First-principles data

ZrW2Si2 (space group P4/mbm), same cell size and shape as ZrTa2Si2 / BEEF-vdW / calculated Eg: 0.00 eV
W3B (space group Cmcm), (011) surface / r²SCAN / specific surface energy: 3.30 J/m^2
BeCd2S3 (space group P-3m1) / GGA-PBEsol (remark: doubtful) / mean electronic dielectric constant ε∞: 9.810 / n∞ (orientational average): 3.132
Sr2InWO6 (space group P21/c) / r2SCAN+U / oxygen 2p occupation number per atom: 5.1 / centroid of the occupied O 2p PDOS (E_VBM = 0): -4.26 eV
Sr2LaCu9 (space group R-3m) / r²SCAN / interband part of Im ε(ω) at a photon energy of 0.5 eV: 97 / interband part of Im ε(ω) at a photon energy of 0.75 eV: 60 / interband part of Im ε(ω) at a photon energy of 1 eV: 39 / interband part of Im ε(ω) at a photon energy of 1.25 eV: 33 / interband part of Im ε(ω) at a photon energy of 1.5 eV: 20 / interband part of Im ε(ω) at a photon energy of 2 eV: 13
ScGe (space group Immm) / r²SCAN / L* (CIELAB colour): 75 / CIE a*: 2 / CIE b*: 4 / CIELAB chroma: 4
Sr3AlTi2O9 (space group P-3m1) / r²SCAN / partial DOS of Sr 4d states at EF per eV and Sr atom: 0.027 / partial DOS of Al 3p states at EF per eV and Al atom: 0.004 / partial DOS of Ti 3d states at EF per eV and Ti atom: 0.005 / partial DOS of O 2p states at EF per eV and O atom: 0.46
In3Al2Sb2As3 (space group R3m), +2% [1-100] uniaxial strain, lateral dimensions fixed / r²SCAN / mean distance to the closest neighbouring atom: 2.609 Å / shortest Sb–neighbor distance in the first coordination shell: 2.669 Å / d_max from Sb to its first coordination shell: 2.847 Å
ZrTi4Ni2 (space group Cmmm) / r²SCAN / interband part of Im ε(ω) at a photon energy of 0.5 eV: 56 / interband part of Im ε(ω) at a photon energy of 0.75 eV: 50 / interband part of Im ε(ω) at a photon energy of 1 eV: 33 / interband part of Im ε(ω) at a photon energy of 1.25 eV: 37 / interband part of Im ε(ω) at a photon energy of 1.5 eV: 33 / interband part of Im ε(ω) at a photon energy of 2 eV: 26
Cs3NpF7 (space group Cm) / r2SCAN+U / E above hull: 0.0 meV/atom / calculated density: 4.75 g/cm^3
Co5PtAl6 (space group Cmmm) / LAK / density of states within about 0.4 eV of the Fermi energy: 0.391 states/eV per atom / DOS spin polarization near EF: 28.51 % / largest on-site spin moment: 0.876 μB
NaP4N7 (space group C2/c) / r²SCAN / αe: 1.70 / polaronic binding energy of a conduction electron: 172 meV / e⁻ polaron eff. mass: 1.4 m_0 / hole Fröhlich parameter αh: 2.84 / hole-polaron binding energy Eb: 293 meV